Simulation summary

Calculations on Nb3AuGa (P2_13) with r2SCAN yield a Nb-4d N(E_F) per eV per Nb atom of 0.54, an Au-5d N(E_F) per eV per Au atom of 0.096, a Ga-4s N(E_F) per eV per Ga atom of 0.010 and a Ga-4p N(E_F) per eV per Ga atom of 0.14.
With r2SCAN, we obtain for Zr3RuRh2 (P4/mmm) a Zr-4d N(E_F) per eV per Zr atom of 0.69, a Ru-4d N(E_F) per eV per Ru atom of 0.51 and a Rh-4d N(E_F) per eV per Rh atom of 0.74.
With r2SCAN, we obtain for Co2BeGe (Fm-3m) a Co-3d N(E_F) per eV per Co atom of 0.44, a Ge-4s N(E_F) per eV per Ge atom of 0.008 and a Ge-4p N(E_F) per eV per Ge atom of 0.11.
Calculations on RbHg2F8 (C2/m) with r2SCAN+rVV10 yield a Hg-5d N(E_F) per eV per Hg atom of 1.35 and a F-2p N(E_F) per eV per F atom of 0.70.
With r2SCAN+rVV10, we obtain for La2BeSb4 (P-4m2) a La-5d N(E_F) per eV per La atom of 0.19, a La-4f N(E_F) per eV per La atom of 0.085, a Sb-5s N(E_F) per eV per Sb atom of 0.028 and a Sb-5p N(E_F) per eV per Sb atom of 0.38.
Calculations on Sc4SnAsTe2 (P2/m) with r2SCAN yield a Sc-3d N(E_F) per eV per Sc atom of 0.57, a Sn-5s N(E_F) per eV per Sn atom of 0.002, a Sn-5p N(E_F) per eV per Sn atom of 0.096, an As-4s N(E_F) per eV per As atom of 0.003, an As-4p N(E_F) per eV per As atom of 0.040 and a Te-5s N(E_F) per eV per Te atom of 0.002.
Calculations on Ba2YIrO6 (Fm-3m) with r2SCAN yield a Ba-5d N(E_F) per eV per Ba atom of 0.059, an Y-4d N(E_F) per eV per Y atom of 0.10, an Ir-5d N(E_F) per eV per Ir atom of 1.64 and an O-2p N(E_F) per eV per O atom of 0.18.
With r2SCAN, we obtain for Zr3IrAu2Al3 (P-62m) a Zr-4d N(E_F) per eV per Zr atom of 0.82, an Ir-5d N(E_F) per eV per Ir atom of 0.28, an Au-5d N(E_F) per eV per Au atom of 0.12 and an Al-3p N(E_F) per eV per Al atom of 0.25.
With r2SCAN, we obtain for Sc3MgRu2 (P4/mmm) a Sc-3d N(E_F) per eV per Sc atom of 0.57 and a Ru-4d N(E_F) per eV per Ru atom of 0.27.
With r2SCAN, we obtain for SrAu3Be (P4/nmm) a Sr-4d N(E_F) per eV per Sr atom of 0.28 and an Au-5d N(E_F) per eV per Au atom of 0.059.
With r2SCAN, we obtain for CrUOSe2 (C2/m) a Cr-3d N(E_F) per eV per Cr atom of 0.32, a U-6d N(E_F) per eV per U atom of 0.12, a U-5f N(E_F) per eV per U atom of 2.37, an O-2p N(E_F) per eV per O atom of 0.061 and a Se-4p N(E_F) per eV per Se atom of 0.097.
Calculations on MnFe5 (Cm) with r2SCAN yield a Mn-3d N(E_F) per eV per Mn atom of 0.36 and a Fe-3d N(E_F) per eV per Fe atom of 0.60.